monoclinic CaGa2O4 (P2_1); SevenNet-0+D3(BJ) (machine-learned potential); bulk modulus B 53 GPa
orthorhombic CoGe2Yb (Cmcm); DFT (r2SCAN); principal component of the electric field gradient at the cobalt site -0.54 ×10²¹ V/m²; electric field gradient asymmetry η at the cobalt nucleus 0.44; magnitude of the Co quadrupole coupling constant 5.53 MHz; highest Co NQR frequency 1.16 MHz
Ti6CBr12 (P-1); hybrid DFT (HSE06); computed minimum direct band gap 1.75 eV
hexagonal BMg3N3 (P6_3/mmc), (0001)-plane biaxial strain: +1.5%, cell clamped out of plane; DFT (r2SCAN); computed min. direct gap 1.707 eV
rhombohedral KPa3Rb2S8 (R3m); r²SCAN+rVV10; formation energy -1.7 eV per atom
monoclinic Cl6Ga2Mg (C2/c); r²SCAN+rVV10; hull distance 65 meV/atom; atomisation energy per atom 3.27 eV per atom; D_calc 2.75 g/cm3
orthorhombic KLaO6Zr2 (Amm2); DFT (PBEsol); lattice constant a 8.306 Å; length of lattice vector b 5.790 Å; c 5.836 Å; D_calc 5.401 g/cm3; mean nearest-neighbour (NN) spacing 2.180 Å
PdPtGe (P3m1), (11-20) surface, 8.1 Å film; hybrid DFT (HSE06); work function φ 4.7 eV
Cr2RuIr5 (Amm2); DFT (r2SCAN); net magnetization 0.2 μB/atom
Heusler AlPd2Zr, +2% (001) biaxial strain; MACE-MPA-0 (machine-learned potential); atomic volume 17 Å³ per atom
tetragonal Cu6Sb2Sr (P4/mmm); DFT (r2SCAN); Fermi-level DOS including spin-orbit effects 0.32 per eV per atom
orthorhombic Ba3Li2Si2 (Pbcm); DFT (r2SCAN); average QTAIM atomic volume of Li 4.4 Å3; average QTAIM atomic volume of Ba 32.5 Å3; average QTAIM atomic volume of Si 53.0 Å3
scheelite-type O4ScV, O self-interstitial, Δμ at the growth limit of lowest defect ΔH_f; r²SCAN with HSE06 band edges; charge-state +2 formation energy (E_F at the VB maximum) 1.19 eV; charge-state +1 formation energy (E_F at the VB maximum) 1.98 eV; charge-state 0 formation energy (E_F at the VB maximum) 3.21 eV; charge-state -1 formation energy (E_F at the VB maximum) 6.16 eV; charge-state -2 formation energy (E_F at the VB maximum) 8.34 eV
monoclinic Ba2FN2 (C2/c); DFT (r2SCAN); elastic modulus c46 -2.2 GPa
Ti3Zn2Ga2 (Cmmm); DFT (r2SCAN); D_calc 6.45 g/cm3
trigonal Ba2BrH3 (P-3m1), electron carriers; r²SCAN+SOC; 300 K Seebeck coefficient when doped to 1e+18 carriers per cubic centimeter -526 μV/K; 300 K Seebeck coefficient when doped to 1e+19 carriers per cubic centimeter -329 μV/K; 300 K Seebeck coefficient when doped to 1e+20 carriers per cubic centimeter -148 μV/K; 300 K Seebeck coefficient when doped to 1e+21 carriers per cubic centimeter -43 μV/K